Simulation summary

[r2SCAN+rVV10] Y4TeSe3 [Pm-3m]: electrons per atom (filled shells, Y 4d) = 2.2, electrons per atom (filled shells, Te 5s) = 1.5, band centre from the Fermi level (filled shells, Te 5s) = -13.41 eV, electrons per atom (filled shells, Te 5p) = 4.4, band centre from the Fermi level (filled shells, Te 5p) = -5.07 eV, electrons per atom (filled shells, Se 4p) = 4.6